Computed values

Calculations on free holes in scheelite-type praseodymium arsenate with HSE06 hybrid DFT yield a thermopower S with 1e+18 carriers/cm³ at 900 K of 892 μV/K, a thermopower S with 1e+19 carriers/cm³ at 900 K of 694 μV/K, a thermopower S with 1e+20 carriers/cm³ at 900 K of 496 μV/K and a thermopower S with 1e+21 carriers/cm³ at 900 K of 299 μV/K. Calculations on PbSi₃CGe₃ (No. 38) with DFT-LDA (remark: without LO-TO splitting) yield a top zone-centre optical mode of 645 cm-1. Calculations on MgCdGe₂P₄ (No. 82) with r²SCAN+rVV10 yield an average volume per atom of 22.0 Å3/atom. With r2SCAN meta-GGA, we obtain for the Ta-Nb-Sn compound TaNb₁₂Sn₃ (No. 47) a bare conduction-electron plasma energy Ep of 2.62 eV, a smallest principal Drude plasma energy ħω_p of 2.42 eV, a lowest-energy plasmon of 19.84 eV, a localised surface plasmon Q factor (−ε1/ε2) for 633 nm light of 0.12, a percentage of solar radiation absorbed by an opaque slab of 37 % and a luminous transmittance of a 10 nm thick film of 18 %. With r²SCAN+U, we obtain for sodium iron rhodium oxide (Na₂FeRhO₄) (No. 10) an energy separation to the next valence band of the same spin of 0.17 eV. With r2SCAN meta-GGA, we obtain for the Ca-Pd-Sn compound CaPd₃Sn (No. 63) an average Ca Bader charge of 1.41 e, an average Pd Bader charge of -0.61 e and an average Sn Bader charge of 0.42 e. With r2SCAN meta-GGA, we obtain for Zr₂Cr₄Ge₃C₃ (No. 15) a N_4d(EF) of Zr in states/(eV·Zr atom) of 0.48, a N_3d(EF) of Cr in states/(eV·Cr atom) of 0.86, a N_4s(EF) of Ge in states/(eV·Ge atom) of 0.023, a N_4p(EF) of Ge in states/(eV·Ge atom) of 0.22 and a N_2p(EF) of C in states/(eV·C atom) of 0.068. With r2SCAN meta-GGA, we obtain for the Y-Cu-Al compound Y₃Cu₃Al₈ (No. 71) a reflectance trough wavelength of 720 nm and a reflectance at the dip of 55 %. With HSE06 hybrid DFT, we obtain for Be on B's site in Sr3BN3 (P4/mmm) an acceptor ionization energy (0/1−) of 0.03 eV and a trap depth Ec − Et (0/1−) of 1.30 eV. Calculations on cobalt palladium arsenide (CoPdAs) (No. 216) with WC (remark: doubtful: it includes the strain energy of another functional's geometry) yield an energy relative to the P4/nmm phase of 234.0 meV/atom. With DD-RSH-CAM, we obtain for a Mg-on-Zn antisite (Mg_{Zn}) in magnesium zinc selenide (MgZnSe₂) (No. 115) a trap level Et − Ev (2+/0) of 0.16 eV and a trap depth Ec − Et (2+/0) of 3.56 eV. Calculations on the Sc-Hf-Ta-Co compound Sc₄HfTaCo₆ (No. 139) with SevenNet-0 (machine-learned potential) yield an average volume per atom of 15.2 Å3/atom.